We ran r2SCAN with HSE06 band edges on the titanium self-interstitial (Ti_i) in perovskite CaTiO3 [Pnma, orthorhombic] (remark: further charges may be stable; By its imaginary polar vibration the perfect crystal would distort at 0 K, and these numbers are for the undistorted form) and found that its zero phonon line (hole capture at charge +3) is 3.52 eV, its relaxation energy (hole capture at charge +3) is 0.96 eV, its mean phonon energy (hole capture at charge +3) is 74 meV, its lower bound on the Huang Rhys factor (hole capture at charge +3) is 13.0, its classical barrier to nonradiative capture (hole capture at charge +3) is 1.69 eV and its emission peak if radiative (hole capture at charge +3) is 2.55 eV. When Ba2Sn3S8 [C2/m, monoclinic] is calculated with HSE, the calculated least direct gap is 2.16 eV. We ran r2SCAN+rVV10 with HSE06 band edges on KI (110)/As2Se3 (010) and found that its valence offset (film less substrate) is -0.57 eV and its conduction offset (film less substrate) is 2.17 eV. We ran GGA-PBEsol on Mo2Si [I4/mcm, tetragonal] (+5.4% shear strain between [100] and [001]) (remark: without LO-TO splitting) and found that its highest zone-center phonon frequency is 488 cm⁻¹. We ran r²SCAN on the (011) surface of Ba4MgSi2N6 [Fddd] (ending in Ba over Ba and N, from the bulk band edges) and found that its surface ionization energy is 1.86 eV. When interfacial F interstitial in C54-TiSi2(111) on Si(001) (1.12×10¹⁴ per cm²) is calculated with HSE (remark: another sort of site lies lower; an idealized interface; the same calculation in r2SCAN failed its lab check), the energy relative to the main interface site (as an interstitial, in the interior of Si) is 2.02 eV, the energy relative to the main interface site (as an interstitial, in the interface) is 0.00 eV and the energy relative to the main interface site (as an interstitial, in the interior of C54-TiSi2) is 3.46 eV. We ran HSE on Ra3Sc2AmO9 [P-3m1, trigonal] and found that its calculated least direct gap is 1.66 eV. When BeSnAsP [I2_12_12_1, orthorhombic] is calculated with HSE06 with spin–orbit coupling, the undoped Seebeck coefficient (900 K) is 3 μV/K.